Calculated properties

orthorhombic sodium platinum selenide Na2PtSe2 (Cmc2_1), As_{Se} center, 4a site at x = 0, y = 0.22, z = 0.5, growth conditions giving the lowest defect formation energy
functional: r2SCAN with HSE06 band edges
remark: further charges may be stable
formation energy with Fermi level in mid gap: 1.17 eV

orthorhombic Sc(TeO3)F (Pnna), V_{F} center, at the chemical potential limit most favorable to the defect
functional: r2SCAN with HSE06 band edges
remark: further charges may be stable
formation energy with Fermi level in mid gap: 2.04 eV

monoclinic AgSO3F (P2_1), V_{O} center, 2a site at x = 0.22, y = 0.62, z = 0.89, growth conditions giving the lowest defect formation energy
functional: r2SCAN with HSE06 band edges
remark: further charges may be stable
formation energy with Fermi level in mid gap: 0.59 eV

monoclinic lithium titanium oxide Li2Ti6O13 (C2/m), V_{Ti} center, 4i, frac. coords. 0.23 0 0.77, growth conditions minimizing the defect's E_form
functional: r2SCAN with HSE06 band edges
remark: further charges may be stable
formation energy with Fermi level in mid gap: 3.86 eV

tetragonal NaI3O8 (P-4), N_{O} center, 4h position, fractional coordinates 0.09, 0.73, 0.14, at the chemical potentials of the compound's decomposition products
functional: r2SCAN with HSE06 band edges
remark: further charges may be stable
formation energy with Fermi level in mid gap: 4.65 eV

hexagonal diamond Si (P63/mmc), As on Si's site, in the growth that favours it most
functional: r2SCAN with HSE06 band edges
formation energy with Fermi level in mid gap: 0.52 eV

monoclinic B4C (Cm), Cl_{C} center, 2a site at x = 0.57, y = 0, z = 0.92, growth conditions giving the lowest defect formation energy
functional: r2SCAN with HSE06 band edges
remark: further charges may be stable
formation energy with Fermi level in mid gap: 7.64 eV

monoclinic Rb2SbB3O8 (P2_1/c), Dy_{Rb} center, 4e site at (0.21, 0.1, 0.42), most favorable growth conditions for the defect
functional: r2SCAN with HSE06 band edges
remark: further charges may be stable
formation energy with Fermi level in mid gap: 2.67 eV